Simulation summary

crystal, symmetry, system, functional, remark, magnetic moment per atom [μB/atom], experimental value
TlTb4Te3, P2/c, -, r2SCAN+rVV10, 4f moments left out, 0.00, -
Cd2Re2O7, Fd-3m, -, HSEsol, -, 0.36, -
L12 Fe3Ge, -, +3% equibiaxial strain in (001), r2SCAN meta-GGA, -, 1.96, "unstrained Fe3Ge (cubic L1_2 (ε1), Pm-3m): saturation moment per atom = 1.65 μB (0 K)"
tetragonal dimagnesium titanate, -, -, r2SCANh, -, 0.00, -
CsBaPuCl6, P-31c, -, r2SCAN+rVV10, -, 0.56, -
CoCrPaO6, P-1, -, r2SCAN+U, -, 0.44, -
Sc3WO6, Ibca, -, r2SCAN+U, -, 0.00, -
MnFePt2Ni4, Pmm2, +0.8% equibiaxial strain in (001), DFT (PBEsol), -, 1.21, -